Computed values

compound & symmetry & functional & remark & ΔH$_f$ [eV per atom] \\
\hline
Y4CoSb & P21/m & r2SCAN & - & -0.46 \\
Fr$_2$CsBiH$_2$F$_4$ & I4/mmm & r2SCAN+D3(BJ) & - & -1.84 \\
Co$_3$NiPt$_{12}$ & P4/mmm & r2SCAN & - & -0.12 \\
SnTi$_2$S$_2$Se$_4$ & C2 & optB86b-vdW & doubtful: it includes the strain energy of another functional's geometry & -0.91 \\
RuCo$_2$NiSi$_2$ & P3m1 & r2SCAN & doubtful & -0.33 \\
TlTaS$_3$ & Pnma & PBE & - & -0.81 \\
Nd$_2$WC$_2$ & P4$_2$/mnm & r2SCAN & - & -0.30 \\
RbKO$_6$ & C2/m & AM05 & - & -0.76 \\